Crystal & Symmetry & Theory & Remark & Result \\
\hline
calcium vanadium oxide (Ca$_{5}$VO$_{6}$) & C2/m, no. 12 & DFT-r2SCAN & not the ground state & unit cell volume (24 atoms) 312.2 Å³ \\
RbMgAuS2 & Cmme & PET-OMAD-S (machine-learned potential) & - & unit cell volume 498.7 Å³; number of atoms in the cell 20 \\
intermetallic Ti$_{2}$NiAu & P4mm, no. 99 & DFT-r2SCAN & - & unit cell volume 60.38 Å³; number of atoms in the cell 4; volume per atom 15.10 Å³ \\
ZnAl2SnO6 & R3 & BLYP & - & unit cell volume (hexagonal axes, 30 atoms) 311.3 Å³ \\
VSiC2 & P3m1 & SevenNet-0 (machine-learned potential) & - & unit cell volume (Z = 3) 128.2 Å³ \\
Al$_{3}$P$_{2}$As & P3m1, no. 156 & MACE-MPA-0+D3(BJ) (machine-learned potential) & - & unit cell volume (Z = 1) 125.6 Å³; volume per atom 20.93 Å³ \\
titanium tin sulfide (TiSn$_{3}$S$_{8}$) & R$\bar{3}$m, no. 166 & SevenNet-0 (machine-learned potential) & - & unit cell volume (hexagonal axes, Z = 3) 840.8 Å³ \\
PtHf$_{2}$S$_{2}$Se$_{4}$ & Cm, no. 8 & r²SCAN+D3(BJ) & - & unit cell volume (Z = 2) 417.6 Å³ \\
aluminum cadmium indium oxide (AlCdInO$_{4}$) & R3m, no. 160 & DFT-PBEsol & - & unit cell volume (hexagonal axes, Z = 3) 257.8 Å³; volume per atom 12.28 Å³ \\
Ga$_{2}$Al$_{2}$S$_{5}$Se & C2, no. 5 & DFT-PBEsol & - & unit cell volume 361.1 Å³; number of formula units Z 2 \\
intermetallic Fe$_{3}$GaZn$_{2}$ & P4/mmm, no. 123 & MACE-MPA-0 (machine-learned potential) & - & unit cell volume 76.55 Å³; number of atoms in the cell 6 \\
BaPtP2 & P2/m & DFT-HSE06 & - & unit cell volume 93.11 Å³; number of atoms in the cell 4 \\
Cs3K3H4F2 & C2 & DFT-HSE06 & - & unit cell volume (24 atoms) 633.2 Å³ \\
HfB (hafnium monoboride) & Cmcm, no. 63 & PET-OMat-S (machine-learned potential) & - & unit cell volume (8 atoms) 103.6 Å³ \\
intermetallic Cu$_{3}$Al$_{4}$ & C2/m, no. 12 & PET-MAD-S 1.6 (machine-learned potential) & - & unit cell volume (Z = 2) 191.0 Å³ \\
NbWRu2Rh2 & Imm2 & DFT-PBEsol & - & unit cell volume 178.2 Å³; number of atoms in the cell 12; volume per atom 14.85 Å³ \\